Calculated properties

Formula, Symmetry, Functional, Remark, Result
ZrNi₂Si₂, I4/mmm, r2SCAN+rVV10, -, formation energy from the elements -0.86 eV atom⁻¹
WNbCSi, P3m1, DFT-PBEsol, doubtful, phonon-limited basal-plane resistivity at room temperature 83.52 μΩ·cm; phonon-induced electrical resistivity in the c direction at room temperature 61.80 μΩ·cm; e-ph coupling constant 0.894; electronic mean free path at room temperature 1.743 nm